r2SCAN+rVV10 gives a-(SnO₂)₀.₃₃₅(ZnO)₀.₃₂₄(MgO)₀.₂₅₉(Ga₂O₃)₀.₀₈₁ (remark: a learned potential made the glass) a harmonic heat capacity at 100 K of 0.198 kJ/(kg K), a harmonic heat capacity at 150 K of 0.299 kJ/(kg K), a harmonic heat capacity at 200 K of 0.378 kJ/(kg K), a harmonic heat capacity at 250 K of 0.437 kJ/(kg K), a harmonic heat capacity at 300 K of 0.479 kJ/(kg K) and a harmonic heat capacity at 400 K of 0.533 kJ/(kg K).
r2SCAN+rVV10 predicts that a-(Ta₂O₅)₀.₆₉(Al₂O₃)₀.₂₆(Ga₂O₃)₀.₀₅ (remark: a learned potential made the glass) has a harmonic heat capacity at 100 K of 0.138 kJ/(kg K), a harmonic heat capacity at 150 K of 0.206 kJ/(kg K), a harmonic heat capacity at 200 K of 0.261 kJ/(kg K), a harmonic heat capacity at 250 K of 0.303 kJ/(kg K), a harmonic heat capacity at 300 K of 0.335 kJ/(kg K) and a harmonic heat capacity at 400 K of 0.379 kJ/(kg K).
r2SCAN+rVV10 gives a-Si₀.₉₄La₀.₀₆O₁.₀₉N₀.₅₉ (remark: a learned potential made the glass) a harmonic heat capacity at 500 K of 0.870 kJ/(kg K) and a harmonic heat capacity at 600 K of 0.929 kJ/(kg K).
r2SCAN+rVV10 predicts that a-As₅₀Se₅₀ (remark: a learned potential made the glass) has a harmonic heat capacity at 100 K of 0.225 kJ/(kg K), a harmonic heat capacity at 150 K of 0.269 kJ/(kg K), a harmonic heat capacity at 200 K of 0.290 kJ/(kg K), a harmonic heat capacity at 250 K of 0.301 kJ/(kg K), a harmonic heat capacity at 300 K of 0.308 kJ/(kg K) and a harmonic heat capacity at 400 K of 0.315 kJ/(kg K).